formula; symmetry; case; theory; remark; electron effective mass [electron masses]
ordered TlBr0.8I0.2; C2/m; -; PBEsol; doubtful; 0.29
MgHg2ZnS4; R3m; -; PBEsol; -; 0.08
SrZnP; C2/m; -; PBEsol+D3(BJ); -; 0.48
ZnMnO2; I-42d; -; r2SCAN+U; -; 0.28
Rb3TaSeTe3; R3m; -; PBEsol; -; 0.96
ordered ZnSn0.5Si0.5P2; I-4; -; r²SCAN; -; 0.40
Sr4GeI4; C2/m; -; r2SCAN+rVV10; -; 0.44
MgCdSe2; Cm; -; r2SCAN+rVV10; -; 0.18
AsP3; Cm; -; r2SCAN+rVV10; -; 0.18
KTlO; C2/m; uniaxial [100] strain of +1.6%, laterally clamped; GLLB-SC; -; 0.50
BeAg2TiS4; I-42m; -; r²SCAN; -; 2.31
Sr2PdZrO6; P21/c; -; r²SCAN; -; 0.49
C6H14N4O4Te2; P-1; -; HSE06+D3(BJ); doubtful; 3.17
CsKInBi; R3m; at a pressure of 1.5 GPa; HSE06; -; 0.38
ordered Mg0.5Hg0.25Zn0.25S; I-42m; -; WC; -; 0.18
K2La2PaS6; C2/m; -; r2SCAN+rVV10; -; 3.30